Calculated properties

Q: What does DFT-r2SCAN give for SrSnF6 (Fm-3m)?
A: The cell volume per atom is 21 Å^3/atom.

Task: estimate the DFT-r2SCAN result for Na2Y3(TeO3)4Cl3 (C2/c).
Answer: cell volume per atom 16 Å^3/atom

Task: estimate the DFT-r2SCAN result for Sc3PS2 (P-3m1).
Answer: cell volume per atom 18 Å^3/atom

Task: estimate the rMS-RPBEl result for SiGe7 (P-4m2).
Answer: cell volume per atom 23 Å^3/atom